We ran r2SCAN+rVV10 with HSE06 band edges on Sr2Nb5O9(001) (P4/mmm) on a SrHfO3(010) (Pnma) substrate (remark: this method failed a lab check: a barrier's change between two metals on one substrate) and found that its electron barrier is 1.07 eV and its hole barrier is 4.67 eV. When Fe5RhPd4 (P4/mmm, no. 123) is calculated with r2SCAN meta-GGA, the net moment is 1.82 μB per atom. We ran DFT (PBEsol) on HfPtGe2 (P4/nmm, no. 129) (in the unit cell of HfCoGe2) and found that its lowest optical phonon at the zone centre (negative if imaginary) is 75.67 cm⁻¹. When CrFe2Cu (I4/mmm, no. 139) is calculated with MACE-MPA-0 (machine-learned potential), the shear modulus (Hill average) is 77.59 GPa, the Young's modulus (Hill average) is 192.9 GPa, the elastic constant C11 is 188.3 GPa, the elastic constant C12 is 109.7 GPa, the elastic constant C13 is 94.99 GPa and the elastic constant C33 is 159.4 GPa. We ran r2SCAN+rVV10 on the TiAl3(112) (I4/mmm)/BaPdS2(010) (Cmcm) interface (remark: this method failed a lab check: work of separation) and found that its work of separation is 1.01 J/m². When Pd6Ag5As (Immm, no. 71) is calculated with r2SCAN meta-GGA, the field gradient Vzz (As) is 5.96 ×10²¹ V/m², the field gradient's asymmetry (As) is 0.18, the quadrupole coupling size (As) is 44.8 MHz and the highest NQR line (As) is 22.5 MHz. We ran r2SCAN meta-GGA on K2Co2PdSe4 (Fmmm, no. 69) and found that its hole mass (along b) is 2.5 m_e, its hole mass (along a) is 4.0 m_e and its hole mass (along c) is 12 m_e. We ran r2SCAN+U on Mg3Mn2O8 (Cmce, no. 64) and found that its vibrational free energy (50 K) is 75 meV/atom, its vibrational free energy (100 K) is 75 meV/atom, its vibrational free energy (200 K) is 68 meV/atom, its vibrational free energy (298 K) is 55 meV/atom, its vibrational free energy (600 K) is -20 meV/atom and its vibrational free energy (1000 K) is -173 meV/atom. We ran r2SCAN+SOC on holes in rhombohedral cesium lead trifluoride and found that its Seebeck coefficient at 900 K (doping 1e+18 per cm³) is 602 μV/K, its Seebeck coefficient at 900 K (doping 1e+19 per cm³) is 404 μV/K, its Seebeck coefficient at 900 K (doping 1e+20 per cm³) is 216 μV/K and its Seebeck coefficient at 900 K (doping 1e+21 per cm³) is 90 μV/K. We ran vdW-DF-C09 on NbO2F (Imma) and found that its volume is 15.3 Å³ per atom. When ZnAl2Se2S2 (C2, no. 5) is calculated with r2SCAN meta-GGA, the elastic constant (C11) is 102 GPa, the elastic constant (C12) is 38.5 GPa, the elastic constant (C13) is 11.6 GPa, the elastic constant (C22) is 74.0 GPa, the elastic constant (C23) is 37.2 GPa and the elastic constant (C33) is 86.6 GPa. We ran r2SCAN+rVV10 and r2SCAN on MgCdGe2As4 (I-4) and found that its strongest Raman line is 103 cm-1, its strongest Raman line percent of area is 21, its strongest Raman line efficiency is 3500 ×10⁻⁹ per cm per sr, its total Raman efficiency is 16000 ×10⁻⁹ per cm per sr and its mean electronic permittivity is 11.67. When Co3Al2Si (P4/mmm) is calculated with r2SCAN meta-GGA, the volume is 11.0 Å³ per atom. We ran r2SCAN+SOC on Cu3VTe2Se2 (Cmm2) (remark: The undoped crystal's own electrons and holes change the coefficient by 10 μV/K or more up to 10¹⁸ per cm³ at 600 K and up to 10¹⁹ at 900 K, and the second set's often at heavier doping and lower temperature too. Those values hang on the gap, and on giving electrons and holes the same relaxation time. r2SCAN usually makes a gap too narrow) and found that its undoped conductivity over relaxation time (600 K) is 0.014 ×10¹⁸ per Ω m s and its undoped conductivity over relaxation time (900 K) is 0.22 ×10¹⁸ per Ω m s. We ran r2SCAN+DMFT at 600 K with a fixed double counting on MnFe6Ga6 (Immm) and found that its resistivity's change with a tenth of the assumed scattering rate is 4 %, its paramagnet's power factor at 600 K by DMFT is 0.1 μW/(cm K²) and its paramagnet's electronic thermal conductivity at 600 K by DMFT is 9.0 W/(m K). We ran HSE06+SOC on BeGeSb2 (I-42d, no. 122) and found that its undoped Seebeck coefficient with scattering by density of states (300 K) is 222 μV/K, its undoped Seebeck coefficient with scattering by density of states (600 K) is 90 μV/K and its undoped Seebeck coefficient with scattering by density of states (900 K) is 66 μV/K.